Simulation summary

ordered CdSe0.5Te0.5 (P3m1, No. 156), +2% biaxial strain parallel to (11-20)
functional: PET-OMAD-S (machine-learned potential)
volume: 32 Å³ per atom

GaTeI (Pmn21)
functional: r²SCAN+rVV10
volume: 35 Å³ per atom

Y2Ir2Zn15 (R-3m, No. 166)
functional: r²SCAN
volume: 15 Å³ per atom

WSTe (P-3m1, No. 164)
functional: r²SCAN+rVV10+SOC
volume: 22 Å³ per atom

Cu2CdSnTe4 (Aem2, No. 39)
functional: r²SCAN
volume: 30 Å³ per atom

MoPd7 (I4/mmm), -1.5% biaxial strain in the (100) plane
functional: PET-MAD-S 1.6 (machine-learned potential)
volume: 15 Å³ per atom

LaAcAl2O6 (Fm-3m, No. 225)
functional: r²SCAN
volume: 11 Å³ per atom

BaPt2P (I4_1/amd, No. 141), +4.5% biaxial strain parallel to (110)
functional: r²SCAN
volume: 27 Å³ per atom

UCoB4 (Pbam, No. 55)
functional: r²SCAN
volume: 10 Å³ per atom

Ca2IrN2 (I4/mmm)
functional: r²SCAN
volume: 16 Å³ per atom

COTe (R3m, No. 160)
functional: HSE06+D3
volume: 30 Å³ per atom

HfCr5Ga2 (P-4m2, No. 115)
functional: PET-OMat-S (machine-learned potential)
volume: 13 Å³ per atom